crystal, space group, system, method, result
(103)-oriented ZnSrBa surface, "I4mm, No. 107", "top layer Sr, then Zn and, on the other side, top layer Ba, then Zn", r²SCAN, mean surface energy 0.47 J/m²; mean tensile surface stress averaged over directions 0.1 N/m
Y5Ge4, Cmce, "(110) surface, ending in Y over Y and Ge and, on the other side, ending in Y over Ge", r²SCAN, mean surface energy 1.31 J/m²; mean tensile surface stress averaged over directions 1.7 N/m
Rh8Zn5B4, Cmmm, "(010) surface, ending in 3 Zn over 2 Rh and, on the other side, ending in 2 Rh over Rh", r²SCAN, mean surface energy 1.85 J/m²; mean tensile surface stress averaged over directions 0.9 N/m
(101)-oriented SnY₄Te₃ surface, "I4/mmm, No. 139", "top layer YTe, then YTe and YSn and, on the other side, top layer YTe, then YSn", r2SCAN+rVV10, mean surface energy 0.88 J/m²; mean tensile surface stress averaged over directions 0.9 N/m
Th2Ga, I4/mcm, "(110) surface, ending in 2 Th over Th and, on the other side, ending in Th over 2 Ga", r²SCAN, mean surface energy 1.37 J/m²; mean tensile surface stress averaged over directions 1.6 N/m
(010)-oriented WNb₃Se₂S₆ surface, "Imm2, No. 44", "top layer Se, then S and, on the other side, top layer 2 S, then NbW", r2SCAN+rVV10, mean surface energy 0.20 J/m²; cleavage energy 24.7 meV/Å²; mean tensile surface stress averaged over directions 0.0 N/m
CaP3, P-1, "(100) surface, ending in half a plane of P over P and, on the other side, ending in half a plane of P over Ca", r²SCAN, mean surface energy 0.81 J/m²; mean tensile surface stress averaged over directions 1.1 N/m
Sr6Rh5O15, R32, "(10-11) surface, ending in 2 O over Sr and, on the other side, ending in O over SrRh", r²SCAN, mean surface energy 1.23 J/m²; mean tensile surface stress averaged over directions 1.0 N/m